Calculated properties

- Mo<sub>5</sub>Ge<sub>3</sub> (molybdenum germanide) (space group P6<sub>3</sub>/mcm, no. 193): vdW-DF-cx volume of the unit cell (16 atoms) 240.8 Å³
- Ac<sub>2</sub>C<sub>2</sub>I (space group C2/c, no. 15): optB86b-vdW unit cell volume 514.2 Å³, number of formula units Z 4
- HfSeTe (space group P3m1, no. 156): PBE+D3(BJ) cell volume V (9 atoms) 238.7 Å³
- Ba<sub>3</sub>AlO<sub>4</sub> (barium aluminum oxide) (space group I4/mcm, no. 140): r²SCAN unit-cell volume (32 atoms) 594.6 Å³
- antiperovskite Co<sub>3</sub>MgC (space group Pm-3m, no. 221): SevenNet-0 (machine-learned potential) unit cell volume (Z = 1) 53.71 Å³
- GeSn<sub>4</sub>C<sub>5</sub> (space group R3m, no. 160): rev-vdW-DF2 cell volume V (hexagonal axes) 466.2 Å³, number of formula units Z 3
- Rb2NaAlF6 (space group P-3m1): SevenNet-l3i5 (machine-learned potential) volume of the unit cell 182.5 Å³, number of atoms in the cell 10, volume per atom 18.25 Å³
- Mn<sub>2</sub>Sb<sub>3</sub> (manganese antimonide) (space group R-3c, no. 167): PET-OMat-S (machine-learned potential) volume of the unit cell (hexagonal axes, 30 atoms) 629.6 Å³
- Ti-Co-Ni-Cu compound TiCoNiCu (space group P4mm, no. 99): EAM (force field) cell volume V 51.59 Å³, number of formula units Z 1, volume per atom 12.90 Å³
- Sr<sub>4</sub>P<sub>3</sub>N (space group Cm, no. 8): r²SCAN+SOC unit cell volume 501.0 Å³, number of atoms in the cell 16
- BaIr2O5 (space group P-1): r²SCAN conventional cell volume (16 atoms) 243.5 Å³
- SnCd<sub>2</sub>SeTe<sub>2</sub> (space group P-3m1, no. 164): GGA-PBEsol cell volume 158.2 Å³, number of atoms in the cell 6
- CsLiCu<sub>2</sub>Si<sub>4</sub>O<sub>12</sub> (space group C2/m, no. 12): r²SCAN+U unit cell volume 508.0 Å³, number of atoms in the cell 40
- Y2RuF2 (space group No. 139): r²SCAN unit cell volume (10 atoms) 162.5 Å³
- Ni-Cu-Al compound Ni<sub>2</sub>Cu<sub>3</sub>Al<sub>3</sub> (space group P-6m2, no. 187): GGA-PBE volume of the conventional unit cell (Z = 1) 106.5 Å³
- HfNbN2 (space group P-6m2): GGA-PBEsol cell volume V 44.53 Å³, number of atoms in the cell 4